Computed values

Ba3P2O2Te6 (space group P-3m1) by GGA-PBEsol => cell volume V 424.7 Å³, number of atoms in the cell 13
pyrite-type OsS2 by GGA-PBEsol => cell volume V 176.4 Å³, number of atoms in the cell 12, volume per atom 14.70 Å³
Mg6Zn2N (space group Fm-3m) by PET-OMat-S (machine-learned potential) => cell volume V 639.2 Å³, number of atoms in the cell 36
ordered Cs0.5Rb0.5MgSb0.75As0.25 (space group I4mm) by SCAN => cell volume V 818.1 Å³, number of atoms in the cell 24
Au4Si (space group Im-3m) by HISS => cell volume V (10 atoms) 194.4 Å³
YZnGe (space group P6_3/mmc) by r²SCAN => cell volume V 241.4 Å³, number of formula units Z 4, volume per atom 20.12 Å³
Cs2CaLuI6 (space group P-6m2) by r²SCAN => cell volume V (20 atoms) 898.4 Å³, volume per atom 44.92 Å³
beta-GaS by r2SCAN+D3 => cell volume V (8 atoms) 172.5 Å³, volume per atom 21.56 Å³
rhombohedral LiNbO3 (space group R3c) by HSE06 => cell volume V (hexagonal axes) 315.1 Å³, number of atoms in the cell 30
BaSrLaCa3 (space group I4/mmm) by r2SCAN+SOC => cell volume V 1139 Å³, number of formula units Z 4, volume per atom 47.45 Å³
WMo3C4 (space group P-6m2) by r²SCAN => cell volume V (8 atoms) 82.88 Å³, volume per atom 10.36 Å³
ScRhGa (space group P-6m2) by mBEEF => cell volume V (Z = 1) 50.10 Å³, volume per atom 16.70 Å³
NbTaS3Te (space group P3m1) by rVV10 => cell volume V 131.4 Å³, number of formula units Z 1
Mn5Si3-type Zr5Si3 (space group P6_3/mcm) by GGA-PBE => cell volume V (16 atoms) 309.1 Å³
CeHoSi (space group I4/mmm) by r2SCAN+rVV10 => cell volume V (Z = 4) 283.6 Å³
SiSb2Te4 (space group R-3m) by r2SCAN+rVV10 => cell volume V (hexagonal axes) 640.0 Å³, number of atoms in the cell 21, volume per atom 30.48 Å³
Sc5GaS4 (space group I4/m) by r²SCAN => cell volume V 367.8 Å³, number of atoms in the cell 20, volume per atom 18.39 Å³
Sr4Pd4Si3 (space group C2/c) by r²SCAN => cell volume V 991.8 Å³, number of atoms in the cell 44, volume per atom 22.54 Å³
TaW2Mo (space group Fm-3m) by GGA-PBEsol => cell volume V (Z = 4) 255.8 Å³
CaO2 (space group I4/mmm) by vdW-DF-cx => cell volume V 72.79 Å³, number of formula units Z 2
C4H6O2 (space group P2_1/c) by rVV10 => cell volume V 429.2 Å³, number of formula units Z 4
Sn5CuO6 (space group Pmm2) by PBE+D3(BJ) => cell volume V (12 atoms) 206.4 Å³
CaGa6 (space group P4/mmm) by r²SCAN => cell volume V 278.3 Å³, number of atoms in the cell 14, volume per atom 19.88 Å³
Ni3Cu (space group Cmmm) by r²SCAN => cell volume V 86.48 Å³, number of formula units Z 2
PtPdGeSi (space group P2_1/m) by PET-MAD-S 1.6 (machine-learned potential) => cell volume V 125.4 Å³, number of formula units Z 2
YSn3N4 (space group P6_3/mmc) by BEEF-vdW => cell volume V (16 atoms) 241.6 Å³, volume per atom 15.10 Å³
MgPt2Al (space group I4/mmm) by HSE06 => cell volume V (Z = 2) 117.8 Å³
Cs3F2I (space group P-3m1) by SevenNet-0+D3(BJ) (machine-learned potential) => cell volume V 210.9 Å³, number of atoms in the cell 6
CaCu5-type YCu5 (space group P6/mmm) by r²SCAN => cell volume V (Z = 1) 87.60 Å³, volume per atom 14.60 Å³
In5GaP5Sb (space group Pmm2) by GFN1-xTB (tight binding) => cell volume V (12 atoms) 320.8 Å³, volume per atom 26.74 Å³
Eu2InTaO6 (space group P2_1/c) by r²SCAN => cell volume V (20 atoms) 266.0 Å³, volume per atom 13.30 Å³
Cs2Pt (space group P63/mmc) by rSCAN => cell volume V (Z = 2) 231.1 Å³